Calculated properties

formula; symmetry; theory; remark; result
Mo4Co2CuNi; Pmm2, No. 25; SevenNet-0 (machine-learned potential); -; "unit cell volume (Z = 2) 211.5 Å³; volume per atom 13.22 Å³"
TbFeSi2; Cmcm, No. 63; PBE; -; "unit cell volume (16 atoms) 264.3 Å³; volume per atom 16.52 Å³"
Li2InAlSe4; I-42m; r²SCAN+D3(BJ)-ATM; -; "unit cell volume 384.6 Å³; number of formula units Z 2"
LaY3Si4; Amm2, No. 38; HISS+SOC; -; "unit cell volume 360.4 Å³; number of atoms in the cell 16"
Mn4Fe2Ga3; I4/mmm; r2SCAN; -; "unit cell volume 245.3 Å³; number of atoms in the cell 18"
Ga2Te5; C2/m, No. 12; PET-OMAD-S+D3(BJ) (machine-learned potential); -; "unit cell volume 392.8 Å³; number of atoms in the cell 14"
GaAlAsSb; Pmm2, No. 25; r2SCAN; -; "unit cell volume 103.6 Å³; number of formula units Z 1"
Pt3Ge2; Ibam, No. 72; r2SCAN; -; "unit cell volume 333.4 Å³; number of formula units Z 4"
TaCl3Br; C2/m, No. 12; LDA; doubtful: it relaxed to a cell whose proportions differ from the given one's by over 8%; "unit cell volume 446.1 Å³; number of formula units Z 4; volume per atom 22.31 Å³"
TiGa2; Cmmm, No. 65; r2SCAN; -; "unit cell volume 185.0 Å³; number of atoms in the cell 12; volume per atom 15.42 Å³"
La2ZnIn2; C2/m; r2SCAN; -; "unit cell volume 566.4 Å³; number of atoms in the cell 20; volume per atom 28.32 Å³"
Ca2Sn2SeS3; I4/mmm, No. 139; PBEsol; -; "unit cell volume 382.5 Å³; number of formula units Z 2"
rutile GeO2; -; r²SCANh; -; unit cell volume (Z = 2) 55.14 Å³
half-Heusler MnNiSb; F-43m; PBE0; -; unit cell volume (Z = 4) 208.0 Å³
ZrSi2N4; P-3m1, No. 164; r²SCAN+rVV10; -; "unit cell volume (7 atoms) 77.14 Å³; volume per atom 11.02 Å³"
HfP; Fm-3m, No. 225; PBEsol; -; unit cell volume (8 atoms) 139.0 Å³
Co3SnSi; Pmmm; r2SCAN; -; "unit cell volume 64.60 Å³; number of formula units Z 1"
Y2MoO2; I4/mmm, No. 139; r2SCAN; not the ground state; unit cell volume (10 atoms) 188.6 Å³
Tl2HfCl4F2; C2/m; r²SCAN+rVV10; -; "unit cell volume 424.8 Å³; number of atoms in the cell 18"
Rh2FeIn; Fm-3m, No. 225; r2SCAN; -; unit cell volume (Z = 4) 239.0 Å³
NbMoO5Cl; Cm, No. 8; r²SCAN+rVV10; -; "unit cell volume (16 atoms) 233.6 Å³; volume per atom 14.60 Å³"
hexagonal Lu2O3; -; PBEsol; -; unit cell volume (5 atoms) 62.50 Å³
LuMn23Co24; I4/mmm, No. 139; r2SCAN; -; unit cell volume (96 atoms) 1122 Å³
Y3Mg2Al; P4/mmm, No. 123; rev-vdW-DF2; -; unit cell volume (6 atoms) 155.9 Å³
BiSbO4; I41/a; PBEsol; -; "unit cell volume 323.9 Å³; number of formula units Z 4; volume per atom 13.50 Å³"
BaPdBiO6; P312, No. 149; r2SCAN; -; "unit cell volume 146.5 Å³; number of formula units Z 1"
Mn3NiCu2Al6; P2/m, No. 10; SevenNet-0 (machine-learned potential); -; "unit cell volume 155.1 Å³; number of atoms in the cell 12"
LaCu2Sb2; Cmcm, No. 63; r2SCAN; -; unit cell volume (20 atoms) 448.8 Å³
CdAlGaS4; I-4; PBEsol; -; "unit cell volume 309.1 Å³; number of formula units Z 2; volume per atom 22.08 Å³"
V3FeMn2Ge2N2; Fmm2, No. 42; SevenNet-0 (machine-learned potential); -; unit cell volume (40 atoms) 453.8 Å³
Ga2AlSbAs2; I-4m2, No. 119; PBEsol; -; unit cell volume (Z = 2) 295.9 Å³
Cs4Au2AsP; Amm2, No. 38; PBEsol; -; "unit cell volume 550.8 Å³; number of formula units Z 2"